Calculated properties

- Ge₂Si₃C₃ in Pm: DFT-PBEsol cell volume V 103.6 Å³, number of atoms in the cell 8
- Sr₂Ir₃Au in R3̄m: DFT-PBEsol cell volume V (hexagonal axes, 18 atoms) 345.4 Å³, volume per atom 19.19 Å³
- BaMg₂PdH₈ in P3̄m1: r2SCAN+rVV10 unit cell volume (12 atoms) 130.8 Å³
- tantalum nitride in P6₃/mmc: DFT (r2SCAN) unit cell volume 42.60 Å³, number of formula units Z 2, volume per atom 10.65 Å³
- RbTlIn₂I₃Cl in Pm: PET-MAD-S 1.6 (machine-learned potential) volume of the conventional unit cell (Z = 1) 340.2 Å³
- LaPdGa₂ in Cmcm: BEEF-vdW conventional cell volume 352.6 Å³, number of atoms in the cell 16
- La2FePdSi4 in Amm2: DFT (r2SCAN) unit cell volume (16 atoms) 305.9 Å³
- tetragonal dimanganese antimonide in P4/nmm: PET-OMat-S (machine-learned potential) conventional cell volume 101.1 Å³, number of formula units Z 2
- Cs2KRhF6 in Fm-3m: hybrid DFT (HSE06) unit cell volume 763.0 Å³, number of atoms in the cell 40
- CoOs4Ir4 in I4/mmm: DFT-PBE volume of the conventional unit cell (Z = 2) 252.7 Å³
- Hf₂SiAs₃ in P4̄m2: DFT (r2SCAN) cell volume (Z = 1) 108.5 Å³, volume per atom 18.09 Å³
- Sr₆Co₂C₆P₅N in Pm: hybrid DFT (HSE06) cell volume V 436.9 Å³, number of formula units Z 1
- AgAuTcCl₆ in R3: optB88-vdW unit cell volume (hexagonal axes) 613.6 Å³, number of atoms in the cell 27
- Tl₄CdI₆ in P4/mnc: rev-vdW-DF2 volume of the conventional unit cell (22 atoms) 814.4 Å³
- CsNaPdH₂ in I4mm: DFT (r2SCAN) cell volume V (10 atoms) 225.5 Å³
- CaCoTeO5 in C2/c: r2SCAN+U cell volume 417.9 Å³, number of formula units Z 4
- Zr₃InB in Pm3̄m: DFT (r2SCAN) unit-cell volume 101.1 Å³, number of formula units Z 1
- Ti6PtAg in Pm-3: optB88-vdW unit-cell volume (8 atoms) 130.2 Å³
- nickel in Im3̄m: MEAM (force field) cell volume 21.82 Å³, number of atoms in the cell 2
- BaRuN₃ in Cmcm: DFT-PBEsol volume of the unit cell (Z = 4) 313.0 Å³
- Mg15In4Al in P4/mmm: DFT (r2SCAN) unit cell volume 438.0 Å³, number of formula units Z 1
- CrWPt₆ in P6̄m2: r2SCAN-L volume of the unit cell (Z = 1) 123.3 Å³
- Nb₂Ga in I4/mmm: HISS unit cell volume 101.5 Å³, number of atoms in the cell 6
- Cu2VO4 in I41/amd: DFT (r2SCAN) unit cell volume (Z = 4) 312.8 Å³, volume per atom 11.17 Å³